Simulation summary

NiCu (P4/nmm), Ni 2p core level, reference: NiAl, in space group 221 / r2SCAN / binding energy with respect to EF 852.03 eV / binding energy shift ΔEB -0.77 eV / initial-state BE shift -0.05 eV / relaxation contribution to the binding energy shift -0.72 eV
MoAl12 (Im-3, No. 204), Al 2p3/2 core level / HSE06 / binding energy with respect to EF 72.41 eV
Pt2Sn3 (P6_3/mmc, No. 194), Sn 3d core level, reference: white tin, in space group 141 / r2SCAN / binding energy with respect to EF 485.27 eV / binding energy shift ΔEB 0.37 eV / initial-state BE shift 0.18 eV / relaxation contribution to the binding energy shift 0.19 eV
IrIn2 (Fddd, No. 70), Ir 4f core level, reference: iridium, in space group 225 / r2SCAN / binding energy with respect to EF 59.51 eV / binding energy shift ΔEB -1.29 eV / initial-state BE shift -1.47 eV / relaxation contribution to the binding energy shift 0.18 eV
Sc2MgGa2 (P4/mbm, No. 127), Ga 2p3/2 core level / HSE06 / binding energy with respect to EF 1112.77 eV
HfTa5C5 (C2/m, No. 12), Hf 4f core level, reference: hafnium, in space group 194 / r2SCAN / binding energy with respect to EF 14.27 eV / binding energy shift ΔEB 0.07 eV / initial-state BE shift -0.53 eV / relaxation contribution to the binding energy shift 0.60 eV